Calculated properties

When Pd8ZnSb2 [Immm, #71] is calculated with DFT (r2SCAN), the electric field gradient V_zz at Zn is -0.75 ×10²¹ V/m², the Zn quadrupolar asymmetry parameter η_Q is 0.84, the Zn quadrupolar coupling constant C_Q (absolute value) is 2.21 MHz, the highest Zn NQR frequency is 0.601 MHz, the electric field gradient V_zz at Sb is -3.28 ×10²¹ V/m² and the Sb quadrupolar asymmetry parameter η_Q is 0.02.
When Sr2CoAsN [P4/mmm, #123] is calculated with DFT (r2SCAN), the electric field gradient V_zz at Sr is 7.68 ×10²¹ V/m², the Sr quadrupolar asymmetry parameter η_Q is 0.76, the Sr quadrupolar coupling constant C_Q (absolute value) is 56.7 MHz, the highest Sr NQR frequency is 8.98 MHz, the electric field gradient V_zz at Co is -7.11 ×10²¹ V/m² and the Co quadrupolar asymmetry parameter η_Q is 0.00.
We ran r²SCAN+rVV10 on RbIrTe2 [R-3m, #166] and found that its electric field gradient V_zz at Rb is -4.29 ×10²¹ V/m², its Rb quadrupolar asymmetry parameter η_Q is 0.00, its Rb quadrupolar coupling constant C_Q (absolute value) is 13.9 MHz, its highest Rb NQR frequency is 6.93 MHz, its electric field gradient V_zz at Te is -14.3 ×10²¹ V/m² and its Te quadrupolar asymmetry parameter η_Q is 0.00.
We ran DFT (r2SCAN) on Ba2Au6ZnBi [C2/m, #12] and found that its electric field gradient V_zz at Ba is -2.61 ×10²¹ V/m², its Ba quadrupolar asymmetry parameter η_Q is 0.66, its Ba quadrupolar coupling constant C_Q (absolute value) is 14.9 MHz, its highest Ba NQR frequency is 7.96 MHz, its electric field gradient V_zz at Zn is -6.90 ×10²¹ V/m² and its Zn quadrupolar asymmetry parameter η_Q is 0.76.